{"compound": "SiWCN", "space_group": "P3m1", "method": "MS2", "remark": "doubtful: it includes the strain energy of another functional's geometry", "E_form [eV per atom]": 0.00}
{"compound": "SmIO5", "space_group": "C2/c", "method": "r2SCAN+rVV10", "E_form [eV per atom]": -1.62}
{"compound": "BaDy2PdO5", "space_group": "P4/mbm", "method": "r2SCAN", "E_form [eV per atom]": -2.99}
{"compound": "RbPb₂NpCl₈", "space_group": "Pmmm", "method": "r2SCAN+rVV10", "E_form [eV per atom]": -1.92}
{"compound": "BaSb₂AlGaO₇", "space_group": "R3", "method": "LDA", "remark": "doubtful: it includes the strain energy of another functional's geometry", "E_form [eV per atom]": -2.40}
{"compound": "Mg₄SeSTe₂", "space_group": "I4̄", "method": "SCAN+rVV10", "E_form [eV per atom]": -1.24}
{"compound": "NaLaCo₄P₄", "space_group": "P4/mmm", "method": "r2SCAN", "E_form [eV per atom]": -0.76}
{"compound": "Ti₃Al₂N₂", "space_group": "R3̄m", "method": "r2SCAN+rVV10", "E_form [eV per atom]": -1.29}
{"compound": "PbP₂O₆", "space_group": "C2/m", "method": "r2SCAN", "E_form [eV per atom]": -1.94}
{"compound": "C₃H₆O₂", "space_group": "Pnma", "method": "r2SCAN+rVV10", "E_form [eV per atom]": -0.46}
{"compound": "La2MgInN", "space_group": "P4/mmm", "method": "r2SCAN", "E_form [eV per atom]": -0.87}
{"compound": "C₆H₁₂FeN₈O₈", "space_group": "P1̄", "method": "r2SCAN+rVV10", "E_form [eV per atom]": -0.36}